Simulation summary

| crystal | system | functional | remark | result |
|---|---|---|---|---|
| glassy Al₀.₅N₀.₅ | substitutional phosphorus impurity at the aluminum site | HSE06 | this method failed its lab check in oxides; a learned potential made the glass | site-to-site spread (1σ) of the (+2/+1) transition level above the valence band maximum 0.31 eV; site-to-site spread (1σ) of the (+1/0) transition level above the valence band maximum 0.27 eV; site-to-site spread (1σ) of the (+2/0) transition level above the valence band maximum 0.17 eV |
| glassy O₀.₆₆₆₇Zr₀.₁₆₆₇Si₀.₁₆₆₇ | substitutional germanium impurity at the silicon site | HSE06 | this method failed its lab check; a learned potential made the glass; the carrier often lies away from the defect | site-to-site spread (1σ) of the (+1/0) transition level above the valence band maximum 0.28 eV |
| glassy Si₀.₄N₀.₄O₀.₂ | substitutional cadmium impurity at the silicon site | HSE06 | this method failed its lab check in oxides; a learned potential made the glass | site-to-site spread (1σ) of the (-1/-2) transition level above the valence band maximum 0.33 eV |
| glassy O₀.₅₇₁₄In₀.₁₄₂₉Ga₀.₁₄₂₉Zn₀.₁₄₂₉ | substitutional iridium impurity at the indium site | HSE06 | this method failed its lab check; a learned potential made the glass; often metastable | site-to-site spread (1σ) of the (0/-1) transition level above the valence band maximum 0.48 eV; site-to-site spread (1σ) of the (-1/-2) transition level above the valence band maximum 0.31 eV; site-to-site spread (1σ) of the (0/-2) transition level above the valence band maximum 0.31 eV |
| glassy O₀.₆₆₆₇Hf₀.₃₃₃₃ | substitutional lutetium impurity at the hafnium site | HSE06 | this method failed its lab check; a learned potential made the glass | site-to-site spread (1σ) of the (0/-1) transition level above the valence band maximum 0.23 eV |
| glassy O₀.₄₅₄₅Hf₀.₁₈₁₈Si₀.₁₈₁₈N₀.₁₈₁₈ | interstitial hydrogen | HSE06 | this method failed its lab check in oxides; a learned potential made the glass; the carrier often lies away from the defect | site-to-site spread (1σ) of the (+1/0) transition level above the valence band maximum 0.28 eV; site-to-site spread (1σ) of the (0/-1) transition level above the valence band maximum 0.34 eV |
| glassy O₀.₆Ga₀.₄ | substitutional hafnium impurity at the gallium site | HSE06 | this method failed its lab check; a learned potential made the glass; the carrier often lies away from the defect; often metastable | site-to-site spread (1σ) of the (+1/-1) transition level above the valence band maximum 0.20 eV |
| glassy O₀.₆₃₆₄Zr₀.₁₈₁₈Al₀.₁₈₁₈ | substitutional silicon impurity at the aluminum site | HSE06 | this method failed its lab check; a learned potential made the glass; the carrier often lies away from the defect | site-to-site spread (1σ) of the (+1/0) transition level above the valence band maximum 0.16 eV; site-to-site spread (1σ) of the (0/-1) transition level above the valence band maximum 0.35 eV; site-to-site spread (1σ) of the (+1/-1) transition level above the valence band maximum 0.19 eV |